DFT results

orthorhombic perovskite GdGaO3 by r2SCAN → magnetic moment per formula unit 0.00 μB
Ge3HS5Cl (P1, #1) by r²SCAN+D4 → net magnetic moment 0.00 μB/formula unit
barium lanthanum iridium oxide (Ba2LaIrO6) (Fm-3m, #225) by WC → net magnetic moment 1.98 μB per formula unit
cesium indium vanadium oxide (Cs3InV2O8) (P-3m1, #164) by r2SCAN → net magnetic moment 0.00 μB per formula unit